Computed values

We ran r2SCAN on Mn12Zn4CN3 (P4/mmm) and found that its elastic shear modulus is 83.6 GPa, its Young modulus is 205 GPa, its Poisson coefficient is 0.23, its density is 6.53 g/cc, its bulk modulus (K) is 126 GPa and its AU is 0.09.
We ran r2SCAN+U on Ba2CoNbO6 (barium cobalt niobium oxide) (I4/mmm) and found that its elastic shear modulus is 87.3 GPa, its Young modulus is 219 GPa, its Poisson coefficient is 0.25, its density is 6.51 g/cc, its bulk modulus (K) is 143 GPa and its AU is 0.24.